DFT results

Ca₂IrO₄ in P6̄2m, #189 / DFT-r2SCAN / absolute local spin moment on Ir including SOC 0.40 Bohr magnetons / net spin moment with SOC 0.30 μB per formula unit
TaNbCrMn in P4mm, #99 / DFT-r2SCAN / colour parameter L* 80 / CIELAB a* 0.00 / CIE 1976 b* coordinate -3 / chroma (C*_ab) 3
SrCoSbO₅ in C2/c, #15 / r2SCAN+U (remark: elastically unstable) / C44 1.5 GPa / C55 74.2 GPa / C66 27.4 GPa / C15 49.6 GPa / C25 15.1 GPa / C35 -4.9 GPa
NdRhO₃(100)/copper indium sulfide (110) interface / r2SCAN+rVV10 / work of separation per unit area 1.76 J/m2 / shortest interfacial contact distance 2.18 Å / dipole-induced potential shift at the interface -0.346 eV
ordered CdTe₀.₅S₀.₅ in I4̄2d, #122, holes / r2SCAN with spin–orbit coupling / peak thermoelectric power factor per relaxation time at 300 K 6.4 ×10¹⁰ W/(m K² s) / peak thermoelectric power factor per relaxation time at 600 K 19 ×10¹⁰ W/(m K² s) / peak thermoelectric power factor per relaxation time at 900 K 33 ×10¹⁰ W/(m K² s)
Ni₂CrS₄ in Imma, #74 / DFT-r2SCAN / average Bader volume per Ni atom 11.1 Å³ / average Bader volume per Cr atom 9.2 Å³ / average Bader volume per S atom 20.0 Å³
YAg3Sc2Te6 in C2/m / r2SCAN+rVV10 / C44 11.4 GPa / C55 12.2 GPa / C66 28.9 GPa / C15 -4.6 GPa / C25 3.8 GPa / C35 -0.8 GPa
Sr₅Sn₂P₆(010) in Pbam, #55, Sr-terminated, with P beneath / r2SCAN+rVV10 / lowest empty surface level below the bottom of the conduction band 0.11 eV / isotropic part of the surface stress tensor (positive for tension) 0.1 N/m
ordered SnTe₀.₂Se₀.₈ in C2/m, #12 / HSE06 with spin–orbit coupling / smallest eigenvalue of the σ/τ tensor at zero doping and 300 K 0.28 ×10¹⁸ per Ω m s / smallest eigenvalue of the σ/τ tensor at zero doping and 600 K 2.9 ×10¹⁸ per Ω m s / smallest eigenvalue of the σ/τ tensor at zero doping and 900 K 7.8 ×10¹⁸ per Ω m s
Nb₂Se₃ in P2₁/m, #11 / r2SCAN+rVV10 / avg. Bader charge (Nb) 1.30 e / avg. Bader charge (Se) -0.87 e
Ag₃SBr in Cmcm, #63 / DFT-r2SCAN / avg. Bader charge (Ag) 0.45 e / avg. Bader charge (S) -0.77 e / avg. Bader charge (Br) -0.58 e
Lu₃AlO₆ in R3̄, #148, at 300 K / DFT-r2SCAN / third-order force as a percentage of the second-order force for classical thermal displacements 13 / percentage contribution of four-phonon processes to the scattering of heat-carrying phonons 2 / percentage of κ_lat carried by phonon coherences 4
SrCaO2 in R-3m, holes / r2SCAN with spin–orbit coupling / Seebeck coefficient at 600 K and a carrier concentration of 1e+18 cm⁻³ 793 μV K⁻¹ / Seebeck coefficient at 600 K and a carrier concentration of 1e+19 cm⁻³ 595 μV K⁻¹ / Seebeck coefficient at 600 K and a carrier concentration of 1e+20 cm⁻³ 399 μV K⁻¹ / Seebeck coefficient at 600 K and a carrier concentration of 1e+21 cm⁻³ 219 μV K⁻¹
C₁₇H₁₃BrO₂Se in P1̄, #2 / r2SCAN+rVV10 / Se-site V_zz -32.0 ×10²¹ V/m² / electric field gradient asymmetry η at the selenium nucleus 0.23 / Br-site V_zz 72.9 ×10²¹ V/m² / electric field gradient asymmetry η at the bromine nucleus 0.06 / magnitude of C_Q(Br) 544 MHz / highest Br NQR frequency 272 MHz
MgCdGe2As4 in I-4 / DFT-r2SCAN / n_o 3.386 / refractive index for light polarized along the c axis 3.477
Ba₃Nb₂O₂(PO₄)₄ in P1̄, #2, holes / HSE06 with spin–orbit coupling / Seebeck coefficient at 600 K and a carrier concentration of 1e+18 cm⁻³ 710 μV K⁻¹ / Seebeck coefficient at 600 K and a carrier concentration of 1e+19 cm⁻³ 511 μV K⁻¹ / Seebeck coefficient at 600 K and a carrier concentration of 1e+20 cm⁻³ 313 μV K⁻¹ / Seebeck coefficient at 600 K and a carrier concentration of 1e+21 cm⁻³ 120 μV K⁻¹
ZrSn₂O₆ in Pnnm, #58 / DFT-HSE06 / theoretical minimum direct band gap 3.68 eV / theoretical E_gap with SO coupling 3.69 eV / ρ 6.38 g/cm^3 / energy relative to competing phases 23 meV/atom
gold(111) on top of zinc gallate (001) / r2SCAN+rVV10 / interfacial separation 1.98 Å
KHg₂RuCl₈ in P1̄, #2 / r2SCAN+rVV10 / V/N 26.9 Å³/atom
Co₂CrIn in Fm3̄m, #225 / DFT-r2SCAN / B_0 129 GPa
ordered InP₀.₂Sb₀.₈ in I4̄, #82 / DFT-r2SCAN (remark: without LO-TO splitting) / highest phonon wavenumber at q = 0 (without LO–TO splitting) 295 cm⁻¹
Zr₃CuC in Cmcm, #63 / DFT-r2SCAN / Cu-site V_zz -3.48 ×10²¹ V/m² / electric field gradient asymmetry η at the copper nucleus 0.75 / magnitude of C_Q(Cu) 18.5 MHz / highest Cu NQR frequency 10.1 MHz / C-site V_zz 0.40 ×10²¹ V/m² / electric field gradient asymmetry η at the carbon nucleus 0.40
Ce₃Ru₄Al₁₂ in P6₃/mmc, #194 / DFT-r2SCAN / shortest Ru–Al bond length 2.38 Å / shortest Ce–Al bond length 2.97 Å
Ca₅Sb₃ in P6₃/mcm, #193 / r2SCAN+rVV10 / rms atomic displacement of calcium per Cartesian direction at 298 K 0.121 Å / rms atomic displacement of antimony per Cartesian direction at 298 K 0.097 Å
KTlTe₅ in Cm, #8, neutral point defect Teᵢ, 28-atom cell, from the pure elements / DFT-PBEsol / formation energy 0.96 eV
Co₂Pd₃Ni in P3m1, #156 / DFT-PBEsol / net spin moment 0.82 μ_B/atom
Li2LaYTe4 in P2/m / DFT (LDA) (remark: doubtful) / conduction-band effective mass 0.37 mₑ
PZT 50/50 (100) [perovskite (110)]/rhombohedral barium titanate (112̄0) heterojunction / r2SCAN+rVV10 with HSE06 band edges / band offset VBM(Pb₂ZrTiO₆) − VBM(BaTiO₃) 0.69 eV
BaLa₂Fe in R3m, #160 / DFT-r2SCAN / formation energy 0.35 eV/atom
Sc₄Sb₂PSe in P4/mmm, #123 / DFT-HSE06 / B_0 83 GPa
La₆UO₁₂ in R3̄, #148 / DFT-HSE06 / theoretical energy band gap 3.96 eV
LaCuS₂ in P2₁/c, #14, point defect N_S, site 4e at 0.09 0.73 0.5 / r2SCAN with HSE06 band edges (remark: further charges may be stable) / (+/−) charge transition level above the VBM 0.33 eV / (+/−) charge transition level below the CBM 1.87 eV